At the PET-OMat-S (machine-learned potential) level, ferroelectric LiTaO3 [R3c] shows a cell volume (hexagonal axes, Z = 6) of 324.7 Å³ and a volume per atom of 10.82 Å³.

At the DFT (PBE) level, HfNbCN [P3m1] shows a unit cell volume of 47.64 Å³ and a number of formula units Z of 1.

At the DFT (PBEsol) level, WMnFeGa [P-43m] shows a unit-cell volume of 197.5 Å³ and a number of atoms in the cell of 16.

According to rev-vdW-DF2, B2NAs [C2/m] has a volume of the unit cell (16 atoms) of 175.0 Å³ and a volume per atom of 10.94 Å³.

According to DFT-LDA, HfZr2O6 [P-3m1] has a unit cell volume of 94.72 Å³ and a number of formula units Z of 1.

At the DFT (PBEsol) level, Mo3Ag [Pm-3m] shows a unit cell volume (Z = 1) of 61.42 Å³ and a volume per atom of 15.35 Å³.

At the r²SCAN+rVV10 level, Rb4BaAs2 [Pnma] shows a unit-cell volume (Z = 4) of 1182 Å³.

At the r²SCAN+D3(BJ) level, Nb3Mo2 [I4/mmm] shows a unit-cell volume of 166.6 Å³ and a number of formula units Z of 2.

At the HSE06 hybrid DFT level, Cs3RhF6 [C2/m] shows a unit-cell volume (Z = 2) of 434.4 Å³.

At the HSE06+D3 level, kagome-staircase Ni3V2O8 (remark: D3 may have made this false) shows a cell volume V of 543.4 Å³, a number of atoms in the cell of 52 and a volume per atom of 10.45 Å³.

At the DFT (PBEsol) level, ordered MgS0.6Se0.4 [Cm] shows a volume of the unit cell (20 atoms) of 478.5 Å³.

According to r2SCAN meta-GGA, Ti4Pd [I4/mmm] has a volume of the conventional unit cell (10 atoms) of 164.6 Å³.